First-principles data

compound; space group; theory; remark; net magnetisation per formula unit [Bohr magnetons]
InLiSe4Zn2; #7; r²SCAN; -; 0.00
PdPt2Th; #63; r²SCAN; -; 0.00
Co2NiRh; #156; PBE; another spin order may be lower; 4.73
Fe4Ni5; #139; r²SCAN; -; 15.53
AlFe2Ge; #123; r²SCAN; -; 0.30
CO48Sn7Ti16; #12; r2SCANh; -; 0.00
Tl2CrF6; P-3m1; PBEsol+SOC; other calculations of this phase find no net moment; 2.00
cubic O2Zr; -; r2SCAN+rVV10; -; 0.00
A15 GaV3; #223; WC; -; 0.00
antiperovskite CGaMn3; -; AM05; other calculations of this phase find no net moment; 4.15
Cu5MnNi; #8; PBEsol; not the ground state; 3.60
Al6SmSrTh; #183; r²SCAN; 4f moments left out; 0.00
CoPtAl6; Cm; rMGGAC; another spin order may be lower; 1.53
TlSbO3; I4132; r2SCAN+rVV10; -; 0.00
Br2Cs2I4U; #139; HSE06; other calculations of this phase find no net moment; 2.00
Ge4PbSi3; #121; r2SCAN+rVV10; -; 0.00